Task: estimate the r²SCAN+rVV10 result for HfSbTe (Immm, orthorhombic).
Answer: DOS(EF) (with SOC) 0.11 per eV per atom

Task: estimate the r2SCAN meta-GGA result for the Ca-Zr-Nb-Ir compound CaZrNbIr2 (I-4m2, tetragonal).
Answer: DOS(EF) (with SOC) 0.50 per eV per atom and cohesive energy including spin-orbit coupling 6.02 eV/atom

Task: estimate the r2SCAN meta-GGA result for yttrium scandium rhenium telluride (Y3Sc3ReTe2) (P-62m, hexagonal).
Answer: DOS(EF) (with SOC) 0.68 per eV per atom

Q: What does r²SCAN+rVV10 give for Y6GeSb2Se3 (C2/m, monoclinic)?
A: The DOS(EF) (with SOC) is 0.29 per eV per atom.